DFT results

Formula  Space group  System  Functional  Cleaving energy [J/m²]
HfZrS2Te2  C2/m, #12  2D slab, 1 layer  r2SCAN+D3(BJ)  0.31
CoSe  R-3m, #166  2D slab, 2 layers  r2SCAN+rVV10  0.40